First-principles data

rhombohedral SnPb<sub>2</sub>CaTe<sub>4</sub> (space group R-3m, #166) (temperature: 900, bands: hse06, carriers: electrons, doping: 19) was studied in AMSET without the carriers' screening of phonons (r2SCAN's bands fitted to HSE06's, with spin-orbit coupling), where its AMSET electron drift mobility at T = 900 K equals 38 cm² V⁻¹ s⁻¹, its AMSET-calculated n-type mobility at 900 K along the axis with the second-highest mobility equals 56 cm² V⁻¹ s⁻¹, its relative contribution of polar optical phonons to electron scattering in the pure crystal at 900 K equals 96 %, its polar optical phonon scattering rate of electrons in the pure crystal at 900 K equals 208.0 per ps, its μ<sub>e</sub> (n = 10¹⁹ cm⁻³, 900 K, AMSET) equals 33 cm² V⁻¹ s⁻¹ and its n-type electrical conductivity from AMSET at a carrier density of 10¹⁹ cm⁻³ and T = 900 K equals 53 S/cm. monoclinic Cu<sub>2</sub>PbO<sub>2</sub> (space group C2/c, #15) (temperature: 900, bands: hse06, carriers: electrons, doping: 19) was studied in AMSET without the carriers' screening of phonons (r2SCAN's bands fitted to HSE06's, with spin-orbit coupling), where its AMSET electron drift mobility at T = 900 K equals 12 cm² V⁻¹ s⁻¹, its AMSET-calculated n-type mobility at 900 K along the axis with the second-highest mobility equals 12 cm² V⁻¹ s⁻¹, its relative contribution of polar optical phonons to electron scattering in the pure crystal at 900 K equals 99 %, its polar optical phonon scattering rate of electrons in the pure crystal at 900 K equals 296.6 per ps, its μ<sub>e</sub> (n = 10¹⁹ cm⁻³, 900 K, AMSET) equals 12 cm² V⁻¹ s⁻¹ and its n-type electrical conductivity from AMSET at a carrier density of 10¹⁹ cm⁻³ and T = 900 K equals 19 S/cm.